Simulation summary

AgVICl<sub>6</sub> in P1 was studied in r²SCAN+rVV10, where its number of electrons in occupied 3p states per Cl atom equals 5.3 and its occupied Cl 3p band centre relative to the VBM equals -3.02 eV.